Calculated properties

Within r2SCAN with HSE06 band edges, the Ta–GaN(101̄0) interface (remark: this method failed its lab check) is found to have a ΦBn of 0.59 eV and a ΦBp of 2.56 eV.